Calculations on wurtzite zinc oxide [P63mc] (P = 2.5 GPa) with DFT-PBE yield a direction-averaged hole mass m_h (harmonic mean) of 0.484 m_0. In experiments on ZnO (P63mc) at ambient pressure, the hole mass is 0.59 m_e (overall value).
Calculations on B1 strontium oxide with DFT-PBEsol yield a direction-averaged hole mass m_h (harmonic mean) of 0.801 m_0.
With DFT-PBEsol, we obtain for Al2SiO5 [Pnnm] (+1.5% uniaxial strain along [001]) a direction-averaged hole mass m_h (harmonic mean) of 3.106 m_0, a ΔE vs. the undeformed cell of 1.943 meV/atom and an axial stress under uniaxial loading (tensile positive) of 4.006 GPa.
Calculations on Mg2SiGeO6 [R3] with RPBE (remark: doubtful) yield a direction-averaged hole mass m_h (harmonic mean) of 2.765 m_0.
Calculations on HgF2 [Fm-3m] with PBE+SOC yield a direction-averaged hole mass m_h (harmonic mean) of 2.227 m_0.
Calculations on alpha-lithium aluminum hexahydride with DFT-PBEsol yield a direction-averaged hole mass m_h (harmonic mean) of 1.001 m_0.
Calculations on InGaAl2O6 [R3] (uniaxial strain ∥ [11-20]: +1.5%) with DFT-PBE (remark: doubtful) yield a direction-averaged hole mass m_h (harmonic mean) of 1.696 m_0.
With DFT-PBEsol, we obtain for Y2Ga2AlN5 [Cm] a direction-averaged hole mass m_h (harmonic mean) of 0.564 m_0.
Calculations on NaAsCO [R3m] with DFT (LDA) (remark: doubtful) yield a direction-averaged hole mass m_h (harmonic mean) of 1.170 m_0.
Calculations on AlBNP [P3m1] (+1% axial strain along [11-20] at fixed cross-section) with DFT (LDA) yield a direction-averaged hole mass m_h (harmonic mean) of 0.401 m_0, a ΔE vs. the undeformed cell of 1.319 meV/atom and an axial stress under uniaxial loading (tensile positive) of 3.700 GPa.
Calculations on Lu2CdSe4 [Fd-3m] (+1% biaxial strain in the (110) plane) with DFT-PBEsol yield a direction-averaged hole mass m_h (harmonic mean) of 0.273 m_0, a ΔE vs. the undeformed cell of 1.425 meV/atom and an average in-plane stress (tensile positive) of 0.921 GPa.
With rVV10, we obtain for YScGaN3 [P3m1] (-2.25% biaxial strain in the (0001) plane) a direction-averaged hole mass m_h (harmonic mean) of 0.569 m_0.
Calculations on ordered Cd0.8Zn0.2Se [I-4m2] (uniaxial strain ∥ [001]: -0.8%) with mBJ yield a direction-averaged hole mass m_h (harmonic mean) of 0.425 m_0.
Calculations on ordered Ge0.5Si0.5O2 [Cmmm] with DFT-PBE yield a direction-averaged hole mass m_h (harmonic mean) of 1.323 m_0.
With PBE+D3(BJ), we obtain for WMoSeSTe2 [P3m1] ((2+2) SL) (remark: doubtful: the gap is so narrow that the bands may be inverted) a direction-averaged hole mass m_h (harmonic mean) of 1.089 m_0.
With DFT-PBEsol, we obtain for MgZn2S2Te [P3m1] a direction-averaged hole mass m_h (harmonic mean) of 0.265 m_0, a Hill-averaged shear modulus G_H of 24.06 GPa, a polycrystalline Young's modulus (Hill) of 63.58 GPa, a single-crystal elastic constant C11 of 99.25 GPa and a single-crystal elastic constant C12 of 42.86 GPa.
Calculations on Na3AgH4O4 [Cm] (uniaxial strain ∥ [010]: -0.75%) with DFT-PBEsol (remark: doubtful) yield a direction-averaged hole mass m_h (harmonic mean) of 2.646 m_0.
With TASK, we obtain for beta-quartz silica (remark: doubtful) a direction-averaged hole mass m_h (harmonic mean) of 3.879 m_0.
Calculations on AlBN2 [R3m] (+3% biaxial strain in the (0001) plane, other dimensions held) with DFT-PBEsol (remark: doubtful) yield a direction-averaged hole mass m_h (harmonic mean) of 0.723 m_0.
With PBE+D3, we obtain for LiI [Fm-3m] (+1.5% biaxial strain in the (001) plane) a direction-averaged hole mass m_h (harmonic mean) of 0.695 m_0, a ΔE vs. the undeformed cell of 1.646 meV/atom and an average in-plane stress (tensile positive) of 0.637 GPa.
With DFT (LDA), we obtain for rock-salt CaS [Fm-3m] (+0.75% biaxial strain in the (001) plane) a direction-averaged hole mass m_h (harmonic mean) of 0.455 m_0, a ΔE vs. the undeformed cell of 1.278 meV/atom and an average in-plane stress (tensile positive) of 1.236 GPa.
Calculations on Pb3ZnS2Se2 [I4/mmm] with DFT (LDA) (remark: doubtful: the gap is so narrow that the bands may be inverted) yield a direction-averaged hole mass m_h (harmonic mean) of 0.152 m_0.
Calculations on ordered Ga0.75Al0.25N [I-42m] with GLLB-SC yield a direction-averaged hole mass m_h (harmonic mean) of 0.482 m_0.
With rev-vdW-DF2, we obtain for SrPbF4 [P4/nmm] (lattice fixed to that of BaPbF4) (remark: doubtful) a direction-averaged hole mass m_h (harmonic mean) of 5.364 m_0.